Computed values

ZnHg2Te3 (I-4m2) was studied in LAK, where its unit cell volume equals 422.5 Å³ and its number of formula units Z equals 2.

stannite CZGSe (I-42m) was studied in PBE, where its unit cell volume equals 361.4 Å³ and its number of atoms in the cell equals 16.

Within BLYP, Ta2W (P-3m1) is found to have a unit cell volume of 54.06 Å³ and a number of formula units Z of 1.

NiLa3 (Pnma) was studied in optB88-vdW, where its unit cell volume equals 474.6 Å³ and its number of atoms in the cell equals 16.

Ag2HgSiSe4 (Pmn21) was studied in PBEsol, where its unit cell volume (Z = 2) equals 401.4 Å³ and its volume per atom equals 25.09 Å³.

Cu16Cd7NiO32 (I-4) was studied in r2SCAN+U, where its cell volume (Z = 2) equals 1178 Å³ and its volume per atom equals 10.52 Å³.

Within r²SCAN, AlZn2Ti3 (Cmmm) is found to have a unit cell volume (12 atoms) of 185.6 Å³.

chalcopyrite zinc tin arsenide was studied in HSEsol, where its cell volume V (16 atoms) equals 395.8 Å³.

Within r²SCAN, AlZn2Pd5 (Pbam) is found to have a unit-cell volume of 227.8 Å³ and a number of atoms in the cell of 16.

Within r²SCAN, CsCl-type ruthenium aluminide is found to have a unit cell volume (Z = 1) of 26.48 Å³ and a volume per atom of 13.24 Å³.

NbW2Ge2 (P4/mbm) was studied in SevenNet-l3i5 (machine-learned potential), where its cell volume V (10 atoms) equals 165.2 Å³.

Sn2Ge2TeSe3 (Cm) was studied in SG4, where its unit cell volume equals 393.8 Å³ and its number of atoms in the cell equals 16.

VNi3 (P63/mmc) was studied in PBEsol, where its volume of the unit cell equals 86.19 Å³, its number of atoms in the cell equals 8 and its volume per atom equals 10.77 Å³.

Within HSE06, Cu5AgNi2 (Pmm2) is found to have a cell volume V (Z = 1) of 98.12 Å³ and a volume per atom of 12.26 Å³.

CeCa2O2F4 (P-3m1) was studied in r2SCAN+rVV10, where its unit-cell volume (Z = 1) equals 119.2 Å³ and its volume per atom equals 13.24 Å³.

Within HSE06, Cd3HgSe2STe (Cm) is found to have a unit-cell volume of 474.5 Å³, a number of formula units Z of 2 and a volume per atom of 29.66 Å³.

Within r²SCAN, CaSr2BN3 (P4/mmm) is found to have a volume of the conventional unit cell (Z = 1) of 116.3 Å³ and a volume per atom of 16.61 Å³.

Within LDA, Cu3Ag (C2/m) is found to have a cell volume (Z = 2) of 97.85 Å³.

Within MACE-MPA-0 (machine-learned potential), NiRuCaSi2 (I-4m2) is found to have a volume of the conventional unit cell (Z = 2) of 162.8 Å³.

AuYS2 (C2/m) was studied in r²SCAN, where its volume of the conventional unit cell equals 213.7 Å³ and its number of formula units Z equals 2.

Bi2SnBa2 (Ibam) was studied in PBEsol, where its unit cell volume equals 809.5 Å³ and its number of formula units Z equals 4.

Rh3GeBi2 (Cmc21) was studied in r²SCAN, where its volume of the conventional unit cell (Z = 4) equals 455.9 Å³.

Y2BaSiO3N2 (Fmmm) was studied in PBE0, where its unit cell volume equals 951.8 Å³ and its number of formula units Z equals 8.

Within r2SCAN+rVV10, Ca5Sb3 (P6_3/mcm) is found to have a volume of the unit cell of 487.8 Å³, a number of formula units Z of 2 and a volume per atom of 30.49 Å³.

LiNaS3 (P-1) was studied in r²SCAN, where its cell volume equals 214.6 Å³ and its number of atoms in the cell equals 10.

MgSrS2 (P4/mmm) was studied in r²SCAN, where its volume of the conventional unit cell (4 atoms) equals 93.10 Å³ and its volume per atom equals 23.28 Å³.

InPbCsBr6 (P312) was studied in PBEsol, where its unit cell volume (9 atoms) equals 373.0 Å³ and its volume per atom equals 41.44 Å³.

Within PBEsol, VCsOCl4 (C2) is found to have a unit-cell volume of 381.2 Å³ and a number of formula units Z of 2.

Within r²SCAN, YIr3Ga2 (P6/mmm) is found to have a conventional cell volume (6 atoms) of 102.2 Å³.

Ga3InAu4Hf4 (P-43m) was studied in r2SCAN+D3(BJ), where its unit cell volume equals 244.4 Å³ and its number of formula units Z equals 1.

BiZnCd2Sb (R3m) was studied in r2SCAN+D4, where its volume of the conventional unit cell (hexagonal axes, 15 atoms) equals 454.9 Å³.

Within revPBE, T2-Al2MgC2 is found to have a unit cell volume of 59.12 Å³, a number of formula units Z of 1 and a volume per atom of 11.82 Å³.